Calculated properties

[DFT-r2SCAN] ZnScGaO₄ (space group R3m): net magnetization = 0.0 μB/atom
[DFT-r2SCAN] Sr₂DySbO₆ (space group P2₁/c): ΔE_f = -3.0 eV/atom
[DFT-r2SCAN] Li₂SnN₂ (space group P-3m1), 119Sn Mössbauer spectrum: Sn isomer shift relative to CaSnO₃ or SnO₂ = 0.67 mm/s, Sn quadrupole splitting = -0.11 mm/s, principal component of the electric field gradient at the tin site = 1.34 ×10²¹ V/m², electric field gradient asymmetry η at the tin nucleus = 0.00
[DFT-HSE06] MgZn₃Sn₂O₈ (space group Imm2), neutral O vacancy (VO) (next to 1 Sn and 3 Zn), 28-atom cell: computed largest spacing between adjacent energy levels near the Fermi level = 1.884 eV, computed electronic gap between occupied and empty levels = 1.884 eV
[DFT-r2SCAN] Ba₆Sc₂Al₄O₁₅ (space group P2/c): linear pressure coefficient of E_g = 15.7 meV/GPa, computed hydrostatic deformation potential of the gap (dE_g/dlnV) = -1.65 eV, computed dE_g^dir/d ln V = -1.85 eV, bulk modulus (K) = 105 GPa
[DFT-r2SCAN] Zn₃Al₂Se₆ (space group R3): ΔE_f = -0.9 eV/atom
[r2SCAN with HSE06 band edges] Cu₂MgSiS₄ (space group I-42m), Mg on the Cu site (MgCu): number of unpaired electrons in the +1 charge state = 0.00, number of unpaired electrons in the 0 charge state = 1, number of unpaired electrons in the -1 charge state = 0.00
[r2SCAN+rVV10] sulvanite-type Cu₃VSe₄ (100)/orthorhombic perovskite BaTiO₃ (100): shortest nearest-neighbour distance across the interface = 1.82 angstrom
[DFT-HSE06] AuGaTe2 (space group Ibam): computed min. direct gap = 0.34 eV, bandgap calculated with spin–orbit coupling (SOC) = 0.29 eV, computed direct band gap with SOC = 0.29 eV
[DFT-r2SCAN] La2Pd2GeP (space group P-6m2): principal component of the electric field gradient at the lanthanum site = -3.19 ×10²¹ V/m², electric field gradient asymmetry η at the lanthanum nucleus = 0.00, La NQCC (absolute value) = 15.9 MHz, highest zero-field quadrupole resonance frequency of the La nuclei = 3.41 MHz, principal component of the electric field gradient at the germanium site = -3.09 ×10²¹ V/m², electric field gradient asymmetry η at the germanium nucleus = 0.00
[DFT-r2SCAN] amorphous Fe₄₈Co₄₀P₁₂ alloy (at.%) (remark: a learned potential made the glass): harmonic lattice specific heat C_V at 500 K = 0.445 J/(g K), harmonic lattice specific heat C_V at 600 K = 0.449 J/(g K)
[PET-MAD-S 1.6 (machine-learned potential)] VPd2 (space group Immm), -2.4% uniaxial strain along [001] (remark: without LO-TO splitting): top zone-centre optical mode = 235 cm^-1
[BLYP] cubic SiB₆ (remark: from a calculation that gave no moduli): C11 = 385 GPa, C12 = 19.1 GPa, C13 = 19.1 GPa, C33 = 385 GPa, C44 = -3.0 GPa, C66 = -3.0 GPa
[BEEF-vdW] Mo2WN6 (space group C222): effective mass of electrons = 0.22 m₀
[DFT-HSE06] ordered Sn₀.₅Si₃.₅C (space group Cm), -1.6% biaxial strain in the (001) plane (remark: doubtful): computed band-gap energy = 0.2 eV
[DFT-PBEsol] Hf₂GaN (space group P6₃/mmc), +1.5% uniaxial strain along [1-100] (remark: without LO-TO splitting): top zone-centre optical mode = 552 cm^-1
[DFT-r2SCAN] KTl₂F₃ (space group Immm): average QTAIM atomic volume of K = 19.0 Å³, average QTAIM atomic volume of Tl = 28.4 Å³, average QTAIM atomic volume of F = 15.9 Å³
[r2SCAN+U] BaV(SO₄)₂ (space group R-3), at 600 K: frequency at 50% cumulative lattice thermal conductivity = 52 cm^-1, frequency at 90% cumulative lattice thermal conductivity = 169 cm^-1
[r2SCAN+U] LiCuCo₃O₈ (space group C2/m): net magnetization = 0.1 μB/atom
[DFT-r2SCAN] YPd₅Si (space group P4/mmm): N_4d(E_F) of Y in states/(eV·Y atom) = 0.15, N_4d(E_F) of Pd in states/(eV·Pd atom) = 0.049, N_3p(E_F) of Si in states/(eV·Si atom) = 0.13
[DFT-r2SCAN] Sm5NiBi2 (space group Pbam) (remark: 4f moments left out; the magnetic order is undecided): largest atom-resolved magnetic moment = 0.22 μ_B, saturation magnetization = 0.00 T, magnitude of the spin polarization at the Fermi level = 0.00 %
[r2SCAN+rVV10] BiSnTe (space group P-3m1): ΔE_f = -0.1 eV/atom
[r2SCAN+rVV10] RbAg₂TeBr₈ (space group P-1): b-axis electron effective mass = 1.3 m₀, electron mass 11° off the [10−1] direction = 9.1 m₀
[DFT-PBEsol] LuSe₂ (space group Pmmn), +1.5% uniaxial strain along [100] (remark: doubtful: the cells may differ in a second way, such as a distortion that only some of them made, so their differences needn't come from the stated change): density of electronic states g(E) within roughly 0.4 eV on either side of the Fermi level = 0.087 states/eV per atom, uniaxial stress (tension positive) = -0.068 GPa
[DFT-r2SCAN] ZrIr₆Zn₅ (space group Cmmm): number of 4d electrons per zirconium atom in filled states = 3.1, centre of gravity of the occupied Zr 4d states with respect to the Fermi energy = -3.35 eV, number of 5d electrons per iridium atom in filled states = 8.3, centre of gravity of the occupied Ir 5d states with respect to the Fermi energy = -2.49 eV, number of 3d electrons per zinc atom in filled states = 9.9, centre of gravity of the occupied Zn 3d states with respect to the Fermi energy = -6.91 eV
[PET-OMAD-S (machine-learned potential)] Mg₂SnS₃O (space group Cm): minimum optical phonon frequency ω_min at the Γ point (imaginary modes negative) = 80.21 cm^-1
[DFT-r2SCAN] HfGaSn (space group Cmcm): closest Ga–Ga contact distance = 2.57 angstrom, closest Sn–Sn contact distance = 2.87 angstrom, nearest-neighbour Hf–Ga distance = 2.92 angstrom
[r2SCAN+rVV10 shifted to the HSE06 gap] Tl₂ScSbTe₄ (space group P2/m): b-axis refractive index at 589 nm = 5.57, index of refraction at 32° to the a-axis for a wavelength of 589 nm = 5.73, index of refraction at 589 nm for light polarized 50° from the c-axis = 6.20
[DFT-r2SCAN] NiZnGe (space group I4/mmm): spectral width of the hyperbolic regime = 0.00 eV, mean imaginary part of the interband dielectric function from 800 to 2500 nm = 23
[r2SCAN and r2SCAN+rVV10] BaAu₂SnSeS₃ (space group P1) (remark: signs depend on the cell's orientation): EO coefficient r53 = -1.49 pm/V, EO coefficient r62 = -1.44 pm/V, EO coefficient r31 = -1.32 pm/V, EO coefficient r21 = -1.24 pm/V, EO coefficient r52 = -0.98 pm/V, EO coefficient r33 = 0.97 pm/V
[r2SCAN+rVV10 with HSE06 band edges] GeSeS (space group P2₁/c), Ge vacancy (VGe), in the growth that favours it most (remark: further charges may be stable): defect formation energy E^f for a mid-gap Fermi level = 2.09 eV
[DFT-r2SCAN] Cu₃MgGaSnO₆ (space group C2): ΔE_f = -1.6 eV/atom